DFT results

compound, space group, method, unit cell volume [Å³], number of formula units Z
Zn₄MgSe₂Te₃, "I4̄m2, no. 119", HISS, 536.6, 2